First-principles data

## Cs2AsCl5 [I4mm]
TPSS results
E$_{form}$: -1.4 eV per atom

## AuCaSi [C2/m]
DFT-r2SCAN results
minimum Si–Si interatomic distance: 2.39 Å
first-neighbor distance r(Au–Si): 2.53 Å
first-neighbor distance r(Ca–Au): 3.06 Å